Q: What does r2SCAN with HSE06 band edges give for a H_i center in Ba1 La2 S5 Zn1 (I4/mcm, No. 140) (under the most favorable growth conditions for the defect)?
A: The formation energy at the VBM for charge state +1 is -0.06 eV and the formation energy at the VBM for charge state -1 is 3.79 eV.

Q: What does r2SCAN+rVV10 give for Bi2 S6 Sn1 Zr1 (P2_1/m, No. 11)?
A: The ΔEf is -0.9 eV atom⁻¹.

Task: estimate the r2SCAN+U+rVV10 result for Br2 Co4 Mg1 O12 Te4 (C2/c, No. 15).
Answer: bulk modulus K 45 GPa

Q: What does r2SCAN+rVV10 give for Ge1 La3 Sb1 (Cmcm, No. 63) (remark: metallic, and in good metals electrons carry most of the heat)?
A: The bulk-to-shear modulus ratio is 1.68, the P-wave velocity VP is 3.71 km s⁻¹, the shear wave velocity is 2.14 km s⁻¹, the Debye velocity is 2.37 km s⁻¹, the Debye temperature (ΘD) is 222 K and the minimum lattice contribution to the thermal conductivity is 0.44 W m⁻¹ K⁻¹.

Task: estimate the r2SCAN+rVV10 result for amorphous Hf10Te90 oxide (remark: a learned potential made the glass; this method failed its lab check; its conductivities tend to be low).
Answer: Allen–Feldman thermal conductivity κAF at T = 100 K 0.285 W m⁻¹ K⁻¹, Allen–Feldman thermal conductivity κAF at T = 150 K 0.364 W m⁻¹ K⁻¹, Allen–Feldman thermal conductivity κAF at T = 200 K 0.420 W m⁻¹ K⁻¹, Allen–Feldman thermal conductivity κAF at T = 250 K 0.460 W m⁻¹ K⁻¹, Allen–Feldman thermal conductivity κAF at T = 400 K 0.527 W m⁻¹ K⁻¹ and Allen–Feldman thermal conductivity κAF at T = 500 K 0.549 W m⁻¹ K⁻¹

Q: What does r2SCAN give for Mg1 Ni2 Sn1 (Fm-3m, No. 225)?
A: The average on-site IFC (Mg) is 110 N/m, the average on-site IFC (Ni) is 71 N/m and the average on-site IFC (Sn) is 155 N/m.

Task: estimate the r2SCAN result for aluminium oxide (P4/m, No. 83).
Answer: ΔEf -3.2 eV atom⁻¹
When Al2O3 (Cr2O3 type, R-3c) is measured, the formation enthalpy is -1674 kJ/mol, or -3.47 eV/atom (298 K).

Task: estimate the r2SCAN result for Ge6 Mg1 V6 (P6/mmm, No. 191).
Answer: λ at the reflectance dip 410 nm and reflectance at the dip 41 %